{"compound": "monoclinic PtPd7Mo4", "space_group": "C2, monoclinic", "method": "SevenNet-0 (machine-learned potential)", "highest zone-centre vibration of the computed cell [cm⁻¹]": 201.5, "energy of mixing from MoPt2 and MoPd2 in the Immm structure [meV/atom]": -18.06}
{"compound": "rhombohedral ZnCd3S4", "space_group": "R3m, rhombohedral", "method": "HSE06 hybrid DFT", "computed band gap [eV]": 2.24}
{"compound": "CaVO2", "space_group": "Fd-3m", "method": "r2SCAN+U", "density [g/cm³]": 4.40, "energy above competing phases [meV/atom]": 30}
{"compound": "orthorhombic InAg14Cu", "space_group": "Amm2, orthorhombic", "method": "r2SCAN meta-GGA", "electrons per atom (filled shells, Cu 3d)": 9.8, "band centre from the Fermi level (filled shells, Cu 3d) [eV]": -2.63, "electrons per atom (filled shells, Ag 4d)": 9.9, "band centre from the Fermi level (filled shells, Ag 4d) [eV]": -4.86, "electrons per atom (filled shells, In 5s)": 1.4, "band centre from the Fermi level (filled shells, In 5s) [eV]": -6.16}